Calculated properties

With DFT (r2SCAN), we obtain for the Mg3Pt (0001) surface in #194 (top layer Mg, then MgPt) a surface energy γ of 0.92 J/m2.